DFT results

1. orthorhombic FeBiO3: r2SCAN+U unit cell volume (20 atoms) 240.4 Å³
2. tetragonal RuTa2Ti in I4/mmm: GAM unit cell volume (16 atoms) 265.2 Å³
3. tetragonal ZrLa4N5 in I4: PBEsol unit cell volume (Z = 2) 334.4 Å³
4. orthorhombic K2GeO3 in Cmc21: r2SCAN+U unit-cell volume 433.4 Å³, number of atoms in the cell 24
5. orthorhombic SrBaSi2 in Amm2: r²SCAN conventional cell volume 238.6 Å³, number of formula units Z 2
6. hexagonal Ga2PdPtZr2 in P-6m2: r²SCAN unit cell volume 102.6 Å³, number of formula units Z 1
7. monoclinic LiBO2 in P21: r²SCAN cell volume 74.96 Å³, number of atoms in the cell 8
8. orthorhombic AlAuY in Pnma: MACE-MPA-0 (machine-learned potential) unit cell volume (12 atoms) 253.0 Å³